Crystal  Space group  Theory  Result
BaSrCuO3  Imm2  CHGNet 0.3.0 (machine-learned potential)  cell volume 195.3 Å³; number of atoms in the cell 12; volume per atom 16.28 Å³
Ba4Mn4SbO3(PO4)(P2O7)3  P1  r2SCAN+U  unit cell volume (Z = 1) 595.8 Å³; volume per atom 13.54 Å³